First-principles data

formula; space group; functional; result
KGaGeSeS3; P1; r2SCAN meta-GGA; cell volume (7 atoms) 194.0 Å³
Pt2Mo-type Ni2V; -; DFT-LDA; volume of the unit cell (6 atoms) 63.87 Å³
chalcopyrite ZGP; -; SevenNet-l3i5+D3(BJ) (machine-learned potential); "unit cell volume 315.8 Å³; number of atoms in the cell 16; volume per atom 19.74 Å³"
MnCo2Ti; Fm-3m, #225; DFT (PBEsol); "volume of the unit cell 190.0 Å³; number of atoms in the cell 16"
Si2GeO6; C222, #21; rigid-ion Morse (force field); unit cell volume (18 atoms) 268.0 Å³
SnInHf4; Cmmm, #65; r2SCAN meta-GGA; unit-cell volume (12 atoms) 259.6 Å³
PuBi; Fm-3m; DFT (PBEsol); conventional cell volume (8 atoms) 247.8 Å³
YNi2Si2; P4/nmm; r2SCAN meta-GGA; conventional cell volume (10 atoms) 146.5 Å³
SnCu2GeP4; I-4, #82; MACE-MPA-0 (machine-learned potential); "unit cell volume 328.0 Å³; number of formula units Z 2"
ZnY2C; P63/mmc, #194; BEEF-vdW; "unit cell volume 170.5 Å³; number of atoms in the cell 8"
SnGaPd; F-43m, #216; DFT (PBEsol); conventional cell volume (12 atoms) 236.0 Å³
In2CrAlO6; R3; OFR2; "cell volume (hexagonal axes, Z = 3) 317.0 Å³; volume per atom 10.57 Å³"